crystal, symmetry, system, functional, remark, result
Bi2STeBr2, "P3m1, trigonal", -, r2SCAN+D3(BJ), -, V/N 32.6 Å3/atom
wurtzite-derived Mg2PN3, -, -, PBEsol, -, incompressibility 157 GPa
orthorhombic Sb2S3, -, "O(S), 4c site at fractional coordinates (0.2, 0.25, 0.31), growth optimized for forming this defect", r2SCAN+rVV10 with HSE06 band edges, -, ΔEf(q = +2) with the Fermi energy at the VBM 0.68 eV; ΔEf(q = -1) with the Fermi energy at the VBM 2.63 eV; ΔEf(q = -2) with the Fermi energy at the VBM 3.80 eV
Pm-3m YZn(110) on Fm-3m GeTe(110), -, -, r2SCAN+rVV10 with HSE06 band edges, this method failed a lab check: a barrier's change between two metals on one substrate, electron injection barrier 0.644 eV; hole injection barrier -0.363 eV